Computed values

Cr2MoO6 in P21212 by r²SCAN+U => unit cell volume 184.1 Å³, number of atoms in the cell 18